Calculated properties

Formula  Symmetry  System  Theory  Remark  Result
C8H7CuO2S  Pc  -  DFT-HSE06  -  theoretical layer band gap 2.29 eV
LaRhNiP2  P4/nmm  (100) surface, 12.2 Å film  DFT-r2SCAN  -  work function 3.82 eV
O8 Sr6 Zr1  Fm-3m  holes  r²SCAN+SOC  -  Seebeck coefficient at 300 K (doping 1e+18 per cm³) 771 μV/K; Seebeck coefficient at 300 K (doping 1e+19 per cm³) 572 μV/K; Seebeck coefficient at 300 K (doping 1e+20 per cm³) 375 μV/K; Seebeck coefficient at 300 K (doping 1e+21 per cm³) 182 μV/K
Bi14 O36 Se5  C2  holes  r²SCAN+SOC  The holes are so heavy that they may hop rather than move in bands, which the calculation assumes  Seebeck coefficient at 300 K (doping 1e+18 per cm³) 640 μV/K; Seebeck coefficient at 300 K (doping 1e+19 per cm³) 442 μV/K; Seebeck coefficient at 300 K (doping 1e+20 per cm³) 246 μV/K; Seebeck coefficient at 300 K (doping 1e+21 per cm³) 81 μV/K